Formula, Space group, System, Theory, Remark, Result
HgCdSe2, P3m1, electrons, r2SCAN + spin-orbit coupling, "The undoped crystal's own electrons and holes change the coefficient by 10 μV/K or more up to 10¹⁸ per cm³ at 600 K and up to 10¹⁹ at 900 K, and the second set's often at heavier doping and lower temperature too. Those values hang on the gap, and on giving electrons and holes the same relaxation time. r2SCAN usually makes a gap too narrow. HSE06 gives these bands a gap of 0.47 eV", S at carrier concentration 1e+18 cm⁻³ and T = 900 K -95 μV/K; S at carrier concentration 1e+19 cm⁻³ and T = 900 K -101 μV/K
Co2AlSi2 (cobalt aluminum silicide), "P-3m1, no. 164", -, r²SCAN, -, atomic volume 12.0 Å3/atom
AcAgO2, P63/mmc, -, r²SCAN, -, convex hull distance ΔE_hull 47 meV atom⁻¹; cohesive energy 5.34 eV atom⁻¹; density 7.18 g/cm^3; DFT+SOC formation energy -2.317 eV atom⁻¹
Sn2TeBr2, R-3m, -, r2SCAN+rVV10, -, average QTAIM atomic volume of Sn 24.8 Å^3; average QTAIM atomic volume of Te 38.3 Å^3; average QTAIM atomic volume of Br 38.4 Å^3